MgSc2Al in Fm-3m / OFR2 / conventional cell volume (Z = 4) 326.7 Å³
tetragonal PbSi₄C₅ in I4̄ / r2SCAN / conventional cell volume (Z = 2) 231.2 Å³
orthorhombic SrSnS₃ in Pnma / r2SCAN / conventional cell volume (Z = 4) 459.6 Å³
θ-Al₂O₃ in C2/m / PET-OMat-S (machine-learned potential) / conventional cell volume (20 atoms) 193.0 Å³ / volume per atom 9.649 Å³
SbP8 in C2/m / r²SCAN+rVV10 / conventional cell volume (Z = 4) 774.4 Å³
TlCdInBr6 in P312 / r2SCAN / conventional cell volume 314.9 Å³ / number of formula units Z 1
orthorhombic W₃Ge₂Si₄ in C222 / r2SCAN / conventional cell volume (Z = 2) 250.2 Å³ / volume per atom 13.90 Å³
monoclinic C₁₆H₁₈O₃ in P2₁ / r²SCAN+rVV10 / conventional cell volume 638.6 Å³ / number of atoms in the cell 74
tetragonal SbTe₃ in P4/mmm / LDA / conventional cell volume 119.9 Å³ / number of atoms in the cell 4
β-SrHN / PET-MAD-S 1.6 (machine-learned potential) / conventional cell volume (12 atoms) 166.0 Å³
orthorhombic CaPb₇Zr₄Ti₄O₂₄ in Fmm2 / r²SCANh / conventional cell volume (160 atoms) 2149 Å³
triclinic AlTi₃N₅ in P1̄ / r2SCAN / conventional cell volume 373.0 Å³ / number of formula units Z 4
monoclinic MnCo₃Ni in Cm / PBEsol (remark: doubtful) / conventional cell volume (Z = 2) 103.5 Å³
Sc3Al2N5 in R-3m / PBE / conventional cell volume (hexagonal axes) 309.4 Å³ / number of atoms in the cell 30
tetragonal Y₂AgCu in P4/mmm / N12 / conventional cell volume (Z = 1) 88.27 Å³
gray As in R-3m / PBEsol+D3(BJ) / conventional cell volume (hexagonal axes, 6 atoms) 119.0 Å³
rhombohedral Sc₇In₈NbF₄₈ in R3̄ / PBE0 / conventional cell volume (hexagonal axes) 3245 Å³ / number of formula units Z 3
rhombohedral Sc₂In₂AlN₅ in R3̄m / optB88-vdW / conventional cell volume (hexagonal axes) 349.3 Å³ / number of formula units Z 3
orthorhombic Ni₄PdPt in Pmmm / r2SCAN / conventional cell volume 73.44 Å³ / number of formula units Z 1 / volume per atom 12.24 Å³
monoclinic HfTa₈Al in C2/m / r2SCAN / conventional cell volume 363.4 Å³ / number of formula units Z 2 / volume per atom 18.17 Å³
monoclinic GaB₃N₂P₂ in Cm / PBEsol / conventional cell volume 351.0 Å³ / number of atoms in the cell 32
monoclinic Cu₃Au₂Sn in C2 / HSE06 / conventional cell volume 187.3 Å³ / number of atoms in the cell 12 / volume per atom 15.61 Å³
orthorhombic MgSbAs in I2₁2₁2₁ / HSE12s / conventional cell volume 326.3 Å³ / number of formula units Z 4
tetragonal La₂MnIr₃P₄ in P4̄m2 / r2SCAN / conventional cell volume (10 atoms) 172.8 Å³ / volume per atom 17.28 Å³